First-principles data

WIr [P4/mmm, tetragonal]
functional: r2SCAN
Fermi-level density of states: 0.40 per eV per atom

Mn₂Pt₉Zn [P4/mmm, tetragonal]
functional: r2SCAN
Fermi-level density of states: 0.77 per eV per atom

ZrPdGa [P-6m2]
functional: r2SCAN
Fermi-level density of states: 0.63 per eV per atom

CaNiCu₂ [R-3m, rhombohedral]
functional: r2SCAN
Fermi-level density of states: 0.43 per eV per atom

La₂YMnS₅ [Cmc2₁, orthorhombic]
functional: r2SCAN
Fermi-level density of states: 0.28 per eV per atom

Ca₃Ni₄Al₂ [C2/m, monoclinic]
functional: r2SCAN
Fermi-level density of states: 0.57 per eV per atom

TaNiCu₂ [Pmmn, orthorhombic]
functional: r2SCAN
Fermi-level density of states: 0.51 per eV per atom

ZrTiAgAu [P4mm, tetragonal]
functional: r2SCAN
Fermi-level density of states: 0.57 per eV per atom

Pd7InSe2 [I4/mmm]
functional: r2SCAN
Fermi-level density of states: 0.57 per eV per atom

CaY₃As₄ [P2/c, monoclinic]
functional: r2SCAN+rVV10
Fermi-level density of states: 0.35 per eV per atom

Sc₂NbN₃ [Pnma, orthorhombic]
functional: r2SCAN
Fermi-level density of states: 0.28 per eV per atom

La6AuZn5 [Immm]
functional: r2SCAN
Fermi-level density of states: 0.96 per eV per atom